First-principles data

When Mn4TaNbO9 in P3c1 is calculated with GGA-PBEsol, the volume of the conventional unit cell is 343.1 Å³ and the number of formula units Z is 2. When BiRhSe in P2₁3, no. 198 is calculated with r2SCAN+rVV10, the cell volume V is 251.5 Å³, the number of formula units Z is 4 and the volume per atom is 20.96 Å³. When FePdSbO₅ in P2₁/c, no. 14 is calculated with r2SCAN+U+rVV10, the unit cell volume (32 atoms) is 387.8 Å³. When L12 CuPt3 in Pm-3m is calculated with SevenNet-l3i5 (machine-learned potential), the unit cell volume (Z = 1) is 59.41 Å³. We ran r²SCAN on V₈N in Fm-3m, no. 225 and found that its volume of the unit cell (36 atoms) is 458.7 Å³. When NaLiTaNbO6 in R3 is calculated with GGA-PBE, the unit cell volume (hexagonal axes) is 350.7 Å³, the number of formula units Z is 3 and the volume per atom is 11.69 Å³. When HgPb in P-6m2 is calculated with GGA-PBEsol, the cell volume V is 53.43 Å³ and the number of atoms in the cell is 2. We ran PET-OMAD-S+D3(BJ) (machine-learned potential) on Sc2S2Se in R3m and found that its volume of the unit cell (hexagonal axes) is 300.4 Å³, its number of atoms in the cell is 15 and its volume per atom is 20.03 Å³. When GaBP₂ in P-4m2, no. 115 is calculated with MS2, the cell volume is 61.79 Å³ and the number of formula units Z is 1. We ran r2SCANh on Cs₅P₅Se₁₂ in P-4, no. 81 and found that its volume of the conventional unit cell (Z = 2) is 1532 Å³. We ran LDA on ZrSiGe₂ in Pmm2, no. 25 and found that its unit cell volume (4 atoms) is 76.19 Å³. When La₄SnAsTe₂ in P2/m, no. 10 is calculated with r²SCAN, the unit cell volume is 270.0 Å³, the number of atoms in the cell is 8 and the volume per atom is 33.75 Å³.